| Compound | Symmetry | Functional | Result |
|---|---|---|---|
| Ta2WTe4Se2 | P3m1 | r2SCAN+rVV10 | unit cell volume (9 atoms) 232.4 Å³ |
| KYbO<sub>2</sub> | P6<sub>3</sub>/mmc | DFT-LDA | cell volume V (8 atoms) 115.9 Å³ |
| Ti<sub>8</sub>H<sub>7</sub> | Fm-3m | DFT (r2SCAN) | unit cell volume 579.0 Å³; number of atoms in the cell 60 |
| Zr<sub>2</sub>Nb<sub>3</sub>MoB<sub>12</sub> | P6/mmm | DFT (r2SCAN) | cell volume (18 atoms) 170.5 Å³ |
| Au<sub>3</sub>Bi | I4/mmm | PET-OMat-S (machine-learned potential) | volume of the unit cell (8 atoms) 166.8 Å³; volume per atom 20.85 Å³ |
| LuRh<sub>4</sub>Al<sub>3</sub> | Cmmm | DFT (r2SCAN) | volume of the conventional unit cell (Z = 2) 232.6 Å³ |
| Ge<sub>4</sub>S<sub>2</sub>SeTe | Pm | rev-vdW-DF2 | volume of the unit cell 188.2 Å³; number of formula units Z 1 |
| La<sub>2</sub>Hf<sub>2</sub>O<sub>7</sub> pyrochlore | - | vdW-DF2 | unit-cell volume (Z = 8) 1333 Å³; volume per atom 15.15 Å³ |
| ZnIn<sub>6</sub>SnN<sub>8</sub> | P3m1 | SevenNet-0 (machine-learned potential) | unit cell volume (16 atoms) 249.2 Å³ |
| NaNi(SO<sub>4</sub>)F | C2/c | r2SCAN+U | volume of the unit cell (Z = 4) 362.6 Å³; volume per atom 11.33 Å³ |
| MgV<sub>2</sub>O<sub>5</sub> | Cmcm | PBE+U | cell volume V (32 atoms) 424.3 Å³ |
| Rb<sub>2</sub>CdSnTe<sub>4</sub> | I-42m | DFT (PBEsol) | unit cell volume (Z = 2) 560.6 Å³; volume per atom 35.04 Å³ |
| ZnCdHg<sub>2</sub>I<sub>8</sub> | I-42m | DFT-LDA | cell volume V (24 atoms) 826.2 Å³ |
| Gd<sub>3</sub>RhGeSi | Pnma | PBE+U | unit-cell volume 568.8 Å³; number of atoms in the cell 24; volume per atom 23.70 Å³ |
| K<sub>2</sub>Mg<sub>2</sub>(SO<sub>4</sub>)<sub>3</sub> | P2<sub>1</sub>3 | DFT (r2SCAN) | cell volume V (76 atoms) 978.1 Å³ |
| PtNi<sub>3</sub>Ge<sub>2</sub>Si<sub>2</sub> | Pm | DFT (PBE) | cell volume V 110.3 Å³; number of formula units Z 1 |
| Ga<sub>3</sub>P<sub>2</sub>N | Cmc2<sub>1</sub> | DFT (PBEsol) | unit cell volume (Z = 4) 399.8 Å³ |
| GaZr2MoN5 | P3 | DFT (r2SCAN) | cell volume 446.4 Å³; number of atoms in the cell 36; volume per atom 12.40 Å³ |
| Al6As5Sb | Pm | DFT-LDA | unit cell volume 281.6 Å³; number of atoms in the cell 12; volume per atom 23.47 Å³ |
| Na2MgSiS4 | I-42m | DFT (r2SCAN) | unit cell volume (Z = 2) 323.1 Å³; volume per atom 20.19 Å³ |
| ZrB<sub>8</sub> | C2/m | DFT (r2SCAN) | unit cell volume 1189 Å³; number of atoms in the cell 144 |
| BeIn<sub>2</sub>S<sub>4</sub> | Fd-3m | DFT (PBE) | unit cell volume (Z = 8) 1133 Å³ |
| TiNbVSi<sub>6</sub> | P2 | DFT (PBEsol) | unit cell volume (9 atoms) 122.2 Å³ |
| BaCo(SeO<sub>4</sub>)<sub>2</sub> | R-3 | r2SCAN+U | volume of the conventional unit cell (hexagonal axes) 495.0 Å³; number of atoms in the cell 36 |
| LiMgHfNbO<sub>6</sub> | R3 | DFT (r2SCAN) | unit cell volume (hexagonal axes, Z = 3) 330.9 Å³ |
| Ga<sub>2</sub>AlB<sub>2</sub>N<sub>5</sub> | Cm | MACE-MPA-0 (machine-learned potential) | unit cell volume 177.5 Å³; number of formula units Z 2 |
| Ta3Mo | Fm-3m | rev-vdW-DF2 | unit-cell volume 276.6 Å³; number of atoms in the cell 16 |
| MoMnIr<sub>6</sub> | P-6m2 | DFT (r2SCAN) | cell volume 113.5 Å³; number of atoms in the cell 8 |
| In<sub>3</sub>P<sub>2</sub>As | P3m1 | r2SCAN+rVV10+SOC | cell volume 157.8 Å³; number of atoms in the cell 6 |
| Li<sub>2</sub>AgIn | Fm-3m | DFT (r2SCAN) | volume of the conventional unit cell 270.4 Å³; number of formula units Z 4; volume per atom 16.90 Å³ |
| Li<sub>3</sub>Mn<sub>3</sub>RhS<sub>8</sub> | R-3m | DFT (r2SCAN) | volume of the conventional unit cell (hexagonal axes) 759.2 Å³; number of atoms in the cell 45 |
| SrReN<sub>3</sub> | R3m | DFT (r2SCAN) | conventional cell volume (hexagonal axes, Z = 3) 194.4 Å³; volume per atom 12.96 Å³ |